## aluminum nitride (P4_2/mnm), (100) face, AlN-terminated, with AlN beneath, from the bulk band edges
r2SCAN results
E_vac − E_CBM: 1.64 eV
experiment: AlN (P63mc): surface electron affinity 1.9 eV

## In7GaSe8 (Cm), sheet, 1 layer
LDA results
remark: doubtful
E_vac − E_CBM: 4.58 eV

## ordered GaAs0.25P0.75 (P-43m), (110) face, Ga2AsP-terminated, with Ga2P2 beneath, from the bulk band edges
r2SCAN results
E_vac − E_CBM: 3.82 eV

## ordered GeS0.2Se0.6Te0.2 (R3m), (11-20) face, d_slab = 4.0 Å
HISS results
E_vac − E_CBM: 3.81 eV

## In1 Mo1 O4 (Cmmm), (111) face, O-terminated, with O and InMo beneath, from the bulk band edges
r2SCAN+U results
E_vac − E_CBM: 4.42 eV

## BeZnS2 (Pna21), (100) surface, 15.5 Å film
HISS results
E_vac − E_CBM: 2.41 eV

## Ge1 Mg6 Sn2 (Immm), (013) face, Mg-terminated, with 2 Mg beneath, from the bulk band edges
r2SCAN results
E_vac − E_CBM: 2.88 eV

## zinc silicate phase IV, (011) face, SiO-terminated, with O beneath, from the bulk band edges
HSE06 results
E_vac − E_CBM: 3.69 eV

## Co1 O8 P2 Sr2 (P2_1/c), (010) face, Sr-terminated, with O beneath, from the bulk band edges
r2SCAN+U results
E_vac − E_CBM: 1.59 eV

## Na2 O7 Te1 U1 (Ama2), (010) face, terminated by a half layer of Na2Te2, with O and 2 O beneath, from the bulk band edges
r2SCAN results
E_vac − E_CBM: 3.21 eV

## Au1 Cs1 Se3 (C2/c), (001) face, d_slab = 14.1 Å
PBEsol+D3(BJ) results
E_vac − E_CBM: 3.39 eV

## At3 K1 Rb2 (P-3m1), (11-20) face, d_slab = 7.8 Å
HSE06 results
E_vac − E_CBM: 2.00 eV

## double perovskite La2MgIrO6, (11-3) face, O-terminated, with 3 O beneath, from the bulk band edges
r2SCAN results
E_vac − E_CBM: 4.48 eV

## F1 Ga1 O6 P2 (C2/c), (110) face, O-terminated, with PO beneath, from the bulk band edges
HSE06 results
E_vac − E_CBM: 4.58 eV

## Al1 Se8 V4 (F-43m), (001) face, d_slab = 15.1 Å
r2SCAN results
E_vac − E_CBM: 5.16 eV

## rubidium magnesium chloride (P6_3/mmc), (10-10) face, terminated by 2 Cl, with RbMg2Cl beneath, from the bulk band edges
HSE06 results
E_vac − E_CBM: 1.40 eV

## O8 Ti3 Zn2 (P4_332), (100) face, Zn-terminated, with TiO4 beneath, from the bulk band edges
HSE06 results
E_vac − E_CBM: 3.59 eV

## Cu2 S1 Se3 Si1 Zn1 (Cm), (11-1) face, terminated by a half layer of Zn, with Se beneath, from the bulk band edges
HSE06 results
E_vac − E_CBM: 3.64 eV

## Ba1 P2 (P2_1/c), (10-1) face, terminated by a half layer of Ba, with Ba and P beneath, from the bulk band edges
r2SCAN+rVV10 results
E_vac − E_CBM: 2.67 eV

## Y2Ag3BiS6 (C2/m), (100) surface, ending in YAgS2 over YAgS2, from the bulk band edges
HSE06 results
E_vac − E_CBM: 3.21 eV

## ordered Cd0.25Zn0.75Se (P-43m), (210) face, terminated by a half layer of Zn, with Se, Zn (out of CdZn) and Se beneath, from the bulk band edges
HSE06 results
E_vac − E_CBM: 3.94 eV

## Br4 K2 Sn1 (C2/m), (001) face, d_slab = 15.7 Å
HSE06 results
E_vac − E_CBM: 2.55 eV

## ordered ZnSiAs1.5P0.5 (C2), (11-1) face, ZnAs-terminated, with SiAs beneath, from the bulk band edges
HSE06 results
E_vac − E_CBM: 3.68 eV

## Ag6 Ba1 F12 (R-3m), (10-11) face, terminated by Ag (out of AgF2), with 2 F (out of AgF2) and 2 F beneath, from the bulk band edges
HSE06 results
E_vac − E_CBM: 6.97 eV

## ZnB9N (R-3m), (10-11) surface, ending in 3 B over B, from the bulk band edges
HSE06 results
E_vac − E_CBM: 3.49 eV

## Ca5 Mg1 S6 (C2/m), (010) face, d_slab = 11.8 Å
PBEsol results
E_vac − E_CBM: 2.16 eV

## SrSnO3 (Imma), (011) surface, ending in half a plane of O over Sr, from the bulk band edges
HSE06 results
E_vac − E_CBM: 2.52 eV

## F6 Ni1 Pd1 (R-3), (10-11) face, terminated by a half layer of Ni, with F beneath, from the bulk band edges
HSE06 results
E_vac − E_CBM: 7.25 eV

## Pd2OCl2 (I41/amd), (001) surface, ending in half a plane of Pd over Cl, from the bulk band edges
HSE06 results
E_vac − E_CBM: 5.58 eV

## Au1 La1 S2 (Pmma), (001) face, d_slab = 5.8 Å
PBEsol results
E_vac − E_CBM: 3.30 eV

## Hf3 O8 Sn1 (P2), (001) face, terminated by 2 O, with HfSn beneath, from the bulk band edges
HSE06 results
E_vac − E_CBM: 2.87 eV

## ordered CsCl0.75Br0.25 (I4/mmm), (100) face, d_slab = 10.5 Å
PBEsol+D3 results
E_vac − E_CBM: 1.24 eV